KBa2Ta3O9 (P-3m1, no. 164) by WC => unit cell volume (Z = 1) 199.4 Å³
paramontroseite VO2 (Pnma) by r2SCAN => unit cell volume 126.6 Å³, number of atoms in the cell 12
wurtzite BN by PET-OMat-S+D3(BJ) (machine-learned potential) => unit cell volume 23.49 Å³, number of formula units Z 2
BiSnGeO5 (C2/c, no. 15) by r2SCAN => unit cell volume 929.9 Å³, number of formula units Z 8, volume per atom 14.53 Å³